Task: estimate the r2SCAN+U shifted to the HSE06 gap result for Ba5Mn3O12Cl (P63/m, no. 176).
Answer: refractive index at long wavelengths 1.92, electronic permittivity 3.69, refractive index at 589 nm 1.97, birefringence at long wavelengths 0.008, birefringence at 589 nm 0.012 and Abbe number 23

Q: What does r2SCAN shifted to the HSE06 gap give for CsFeUN3 (P21/m, no. 11)?
A: The refractive index at long wavelengths is 2.89, the electronic permittivity is 8.33, the refractive index at 589 nm is 2.19, the birefringence at long wavelengths is 1.269, the birefringence at 589 nm is 0.467 and the onset of direct absorption at 1 per μm is 1.48 eV.

Task: estimate the r2SCAN+rVV10 shifted to the HSE06 gap result for C14H8Cl2N4 (P21/c).
Answer: refractive index at long wavelengths 1.87, electronic permittivity 3.48, refractive index at 589 nm 1.93, birefringence at long wavelengths 0.409, birefringence at 589 nm 0.468 and Abbe number 16

Task: estimate the r2SCAN shifted to the HSE06 gap result for SrAg3F6 (Cmmm, no. 65).
Answer: refractive index at long wavelengths 2.00, electronic permittivity 4.00, refractive index at 589 nm 1.42, birefringence at long wavelengths 0.280, birefringence at 589 nm 0.761 and onset of direct absorption at 1 per μm 1.43 eV

Q: What does r2SCAN+rVV10 shifted to the HSE06 gap give for ZnSeBr (P2/m)?
A: The refractive index at long wavelengths is 2.19, the electronic permittivity is 4.78, the refractive index at 589 nm is 2.28, the birefringence at long wavelengths is 0.197, the birefringence at 589 nm is 0.228 and the onset of direct absorption at 1 per μm is 2.80 eV.

Task: estimate the r2SCAN shifted to the HSE06 gap result for NaInO2 (sodium indate) (R-3m, no. 166).
Answer: refractive index at long wavelengths 1.86, electronic permittivity 3.44, refractive index at 589 nm 1.90, birefringence at long wavelengths 0.074, birefringence at 589 nm 0.080 and Abbe number 29

Task: estimate the r2SCAN+U shifted to the HSE06 gap result for PbMo3(BO3)4 (C2, no. 5).
Answer: refractive index at long wavelengths 2.11, electronic permittivity 4.46, refractive index at 589 nm 2.09, birefringence at long wavelengths 0.115, birefringence at 589 nm 0.122 and onset of direct absorption at 1 per μm 1.09 eV

Q: What does r2SCAN+U+rVV10 shifted to the HSE06 gap give for K2MnBr5 (I4mm, no. 107)?
A: The refractive index at long wavelengths is 2.36, the electronic permittivity is 5.58, the refractive index at 589 nm is 1.31, the birefringence at long wavelengths is 0.647, the birefringence at 589 nm is 0.219 and the onset of direct absorption at 1 per μm is 1.20 eV.

Q: What does r2SCAN shifted to the HSE06 gap give for GdTaO4 (I41/a)?
A: The refractive index at long wavelengths is 2.03, the electronic permittivity is 4.14, the refractive index at 589 nm is 2.07, the birefringence at long wavelengths is 0.055, the birefringence at 589 nm is 0.059 and the Abbe number is 46.

Q: What does r2SCAN+U shifted to the HSE06 gap give for TlCrP2O7 (P21/c, no. 14)?
A: The refractive index at long wavelengths is 1.78, the electronic permittivity is 3.17, the refractive index at 589 nm is 1.81, the birefringence at long wavelengths is 0.016, the birefringence at 589 nm is 0.018 and the Abbe number is 44.

Q: What does r2SCAN shifted to the HSE06 gap give for Mg4Zn3Sb2O12 (C2/c, no. 15)?
A: The refractive index at long wavelengths is 1.82, the electronic permittivity is 3.33, the refractive index at 589 nm is 1.86, the birefringence at long wavelengths is 0.029, the birefringence at 589 nm is 0.029 and the Abbe number is 33.

Task: estimate the r2SCAN shifted to the HSE06 gap result for SrZnAsO (P-3m1, no. 164).
Answer: refractive index at long wavelengths 2.61, electronic permittivity 6.81, refractive index at 589 nm 2.93, birefringence at long wavelengths 0.172, birefringence at 589 nm 0.409 and onset of direct absorption at 1 per μm 2.24 eV

Q: What does r2SCAN+rVV10 shifted to the HSE06 gap give for KCdAsCl6 (P312, no. 149)?
A: The refractive index at long wavelengths is 1.91, the electronic permittivity is 3.67, the refractive index at 589 nm is 1.98, the birefringence at long wavelengths is 0.023, the birefringence at 589 nm is 0.029 and the Abbe number is 19.

Task: estimate the r2SCAN+rVV10 shifted to the HSE06 gap result for Ba2YInTe5 (Cmc21).
Answer: refractive index at long wavelengths 2.75, electronic permittivity 7.56, refractive index at 589 nm 3.12, birefringence at long wavelengths 0.132, birefringence at 589 nm 0.302 and onset of direct absorption at 1 per μm 1.53 eV

Q: What does r2SCAN+rVV10 shifted to the HSE06 gap give for Ba2AlS4 (P-1, no. 2)?
A: The refractive index at long wavelengths is 2.12, the electronic permittivity is 4.50, the refractive index at 589 nm is 2.19, the birefringence at long wavelengths is 0.062, the birefringence at 589 nm is 0.065 and the Abbe number is 21.

Task: estimate the r2SCAN shifted to the HSE06 gap result for benitoite-type BaTiGe3O9.
Answer: refractive index at long wavelengths 1.79, electronic permittivity 3.21, refractive index at 589 nm 1.82, birefringence at long wavelengths 0.031, birefringence at 589 nm 0.037 and Abbe number 36
In experiments on BaTiGe3O9 (hexagonal, benitoite-like superstructure), the refractive index is 1.886 (single crystal, at 589 nm, along c, 298 K, quenched).

Q: What does r2SCAN+rVV10 shifted to the HSE06 gap give for C5H9N9O2S (P-1)?
A: The refractive index at long wavelengths is 1.76, the electronic permittivity is 3.10, the refractive index at 589 nm is 1.80, the birefringence at long wavelengths is 0.412, the birefringence at 589 nm is 0.469 and the Abbe number is 24.

Task: estimate the r2SCAN+U shifted to the HSE06 gap result for Li3Fe3O8 (C2/m, no. 12).
Answer: refractive index at long wavelengths 2.60, electronic permittivity 6.74, refractive index at 589 nm 3.18, birefringence at long wavelengths 0.476, birefringence at 589 nm 0.772 and onset of direct absorption at 1 per μm 2.10 eV

Task: estimate the r2SCAN+rVV10 shifted to the HSE06 gap result for RaSr2Sb2 (P-3m1, no. 164).
Answer: refractive index at long wavelengths 2.63, electronic permittivity 6.89, refractive index at 589 nm 3.32, birefringence at long wavelengths 0.040, birefringence at 589 nm 0.085 and onset of direct absorption at 1 per μm 2.05 eV

Task: estimate the r2SCAN shifted to the HSE06 gap result for KInZrF6 (P-31c, no. 163).
Answer: refractive index at long wavelengths 1.60, electronic permittivity 2.55, refractive index at 589 nm 1.63, birefringence at long wavelengths 0.028, birefringence at 589 nm 0.047 and Abbe number 25

Q: What does r2SCAN+rVV10 shifted to the HSE06 gap give for Si3H (R-3m)?
A: The refractive index at long wavelengths is 2.90, the electronic permittivity is 8.41, the refractive index at 589 nm is 3.19, the birefringence at long wavelengths is 0.319, the birefringence at 589 nm is 0.453 and the onset of direct absorption at 1 per μm is 3.22 eV.

Q: What does r2SCAN shifted to the HSE06 gap give for YbYGe2O7 (C2, no. 5)?
A: The refractive index at long wavelengths is 1.67, the electronic permittivity is 2.78, the refractive index at 589 nm is 1.68, the birefringence at long wavelengths is 0.028, the birefringence at 589 nm is 0.028 and the Abbe number is 84.

Task: estimate the r2SCAN+rVV10 shifted to the HSE06 gap result for Cs2Rh3S4 (Fmmm, no. 69).
Answer: refractive index at long wavelengths 2.63, electronic permittivity 6.93, refractive index at 589 nm 3.04, birefringence at long wavelengths 0.368, birefringence at 589 nm 0.656 and onset of direct absorption at 1 per μm 2.04 eV

Task: estimate the r2SCAN shifted to the HSE06 gap result for CaYPuO6 (P-31c).
Answer: refractive index at long wavelengths 2.12, electronic permittivity 4.49, refractive index at 589 nm 2.22, birefringence at long wavelengths 0.177, birefringence at 589 nm 0.199 and Abbe number 13